Simulation summary

CsRbPdGe2 (space group P-6m2, No. 187); PBEsol; unit cell volume: 216.5 Å³; number of atoms in the cell: 5
Ti3VC2P2 (space group P3m1); r²SCAN; unit cell volume: 97.20 Å³; number of atoms in the cell: 8
TaRuNiCu (space group I-4m2, No. 119); MACE-MPA-0 (machine-learned potential); unit cell volume (Z = 2): 109.5 Å³; volume per atom: 13.69 Å³
Sc2C (space group R-3m, No. 166); HSE06; unit cell volume (hexagonal axes, Z = 3): 158.1 Å³
Pd2NiSn (space group P4/nmm); vdW-DF-C09; unit cell volume (8 atoms): 118.4 Å³
Sc2InAlO6 (space group R3, No. 146); PBEsol; unit cell volume (hexagonal axes): 330.8 Å³; number of formula units Z: 3; volume per atom: 11.03 Å³
K4Cl3F (space group Pm-3m, No. 221); PET-OMAD-S (machine-learned potential); unit cell volume (8 atoms): 225.7 Å³
Co4P6N12O (space group I-43m, No. 217); r²SCAN (remark: not the ground state); unit cell volume: 512.4 Å³; number of atoms in the cell: 46